* CdAlSbSe (space group R3m, #160): QSGW with the vertex vertex-corrected QSGW band gap 1.69 eV, vertex-corrected QSGW direct band gap 1.69 eV